DFT results

wurtzite-stannite Cu2CdSiS4 by r²SCAN+rVV10 => total magnetic moment 0.00 μB/formula unit
orthorhombic Y3VO6 in Cmc2_1, no. 36 by r²SCAN+U (remark: the magnetic order is undecided) => total magnetic moment per formula unit 2.0 μB
HfTaFe2Sb2 in I-42d by DFT (PBE) => magnetic moment per formula unit 1.0 μB
monoclinic LiMnAlH6 in P2_1/c, no. 14 by r2SCAN meta-GGA => total magnetic moment 0.00 μB/formula unit
monoclinic Ag5Ba2LaS6 in C2/m, no. 12 by DFT (PBE) => magnetic moment per formula unit 0.00 μB
rhombohedral K4Ta3NbO12 in R-3m, no. 166 by r2SCAN meta-GGA => magnetic moment 0.00 μB per formula unit
orthorhombic Fe6GaAl in Cmmm, no. 65 by r2SCAN meta-GGA => magnetic moment per formula unit 14.47 μB
orthorhombic chromium diphosphide in Pnnm, no. 58 by r²SCAN+rVV10 => magnetic moment per formula unit 0.00 μB
orthorhombic Ag3PtSbTe4 in Pca2_1, no. 29 by r²SCAN+rVV10 => total magnetic moment 0.00 μB per formula unit
cubic Ba2Pa2O7 in Fd-3m, no. 227 by r2SCAN meta-GGA => magnetic moment 0.00 μB per formula unit
monoclinic SrThTe4 in P2_1, no. 4 by r²SCAN+rVV10 => magnetic moment 0.00 μB/formula unit
FeAuSi2 in R-3m by r2SCAN meta-GGA (remark: the magnetic order is undecided) => total magnetic moment 0.00 μB/formula unit
Rb3Co2O5 in Cm by r²SCAN+U => total magnetic moment per formula unit 0.00 μB
tetragonal Sr2NiSO6 in I4/m, no. 87 by r²SCAN+rVV10 (remark: another spin order may be lower) => total spin moment per formula unit 2.0 μB
hexagonal ZrCuBi in P6_3/mmc, no. 194 by r²SCAN+rVV10 => magnetic moment per formula unit 0.00 μB
Tl2Rh2NpS6 in C2/m by r2SCAN meta-GGA => total magnetic moment 0.00 μB/formula unit
orthorhombic LaNi12B6 in Cmc2_1, no. 36 by LAK => total magnetic moment 0.00 μB per formula unit
cobalt aluminum oxide spinel by r²SCAN+U => total spin moment 0.00 μB per formula unit
monoclinic Mn4RhS8 in C2/m, no. 12 by r2SCAN meta-GGA => magnetic moment 0.00 μB/formula unit
CaLa6Y in P4/mmm by r2SCAN meta-GGA => magnetic moment 0.00 μB/formula unit
monoclinic Mg18Hg17AlS36 in C2, no. 5 by r²SCANh => magnetic moment 0.00 μB per formula unit
hexagonal Pd6Si2P in P-6, no. 174 by r2SCAN meta-GGA => net moment 0.00 μB/formula unit
rhombohedral Pb3(BO3)2 in R-3c, no. 167 by r2SCAN meta-GGA => magnetic moment 0.00 μB per formula unit
hexagonal NbMoN2 in P6_3/mmc, no. 194 by DFT (PBE) => net moment per formula unit 0.00 μB
hexagonal manganese ditelluride in P6_3/mmc, no. 194 by vdW-DF2 (remark: not the ground state) => magnetic moment 3.04 μB/formula unit
TlAl3P2S2 in Amm2 by rev-vdW-DF2 => net magnetic moment 0.00 μB per formula unit
orthorhombic Ba4Ru3O10 in Cmce, no. 64 by HSEsol (remark: in its own antiferromagnetic order) => magnetic moment per formula unit 0.00 μB
tetragonal LuCo4Ge2 in P4_2/mnm, no. 136 by r2SCAN meta-GGA => total magnetic moment 6.1 μB per formula unit
orthorhombic CoMn2S4 in Imma, no. 74 by r2SCAN meta-GGA => net magnetic moment 0.00 μB per formula unit
orthorhombic YHfGe2 in Pmn2_1, no. 31 by r2SCAN meta-GGA => magnetic moment per formula unit 0.00 μB
MnRuAs in Pnma by r2SCAN meta-GGA => total magnetic moment 0.00 μB per formula unit
hexagonal MoReTe4 in P-6m2, no. 187 by TPSS (remark: another spin order may be lower) => net moment 0.74 μB/formula unit